Simulation summary

Compound; Symmetry; Theory; Vibrational frequency with the highest IR intensity [cm-1]; Integrated molar absorption coefficient of the strongest IR band [km/mol]; Infrared intensity sum [km/mol]; Highest longitudinal-optic (LO) polar mode frequency [cm-1]; experiment
SrAl2As2O7; R32; r²SCAN; 709; 2970; 7127; 1087; -
B1 gallium nitride; -; r²SCAN; 251; 3170; 3170; 673; GaN (wurtzite, P63mc): zone-centre LO phonon = 740 cm⁻¹ (single crystal, 298 K, E1, Raman scattering)
HfO8Zr3; P1; r²SCAN; 392; 2177; 14460; 791; -
MoN2F5; Immm; r²SCAN+U+rVV10 and HSE06; 481; 702; 2169; 770; -
PtS; P42/mmc; r²SCAN; 109; 20.6; 48.6; 406; -
AlCuGeS4; I-4; r²SCAN; 429; 843; 2260; 468; -
As4SiSnZn2; I-42m; r²SCAN; 357; 499; 1419; 413; -
dicalcium ruthenate; Pbca; PBEsol+U; 516; 1801; 6658; 709; -
HP3-silicon disulfide; -; r²SCAN; 496; 863; 1544; 583; -
Sc2Se4Zn; Fd-3m; r²SCAN; 196; 2718; 3159; 308; -
CrCsO7P2; P21/c; r²SCAN+U and HSE06; 1153; 1869; 9293; 1274; -
KF·2H2O; Pmc21; r²SCAN+rVV10 and r²SCAN; 3471; 1459; 5063; 3601; -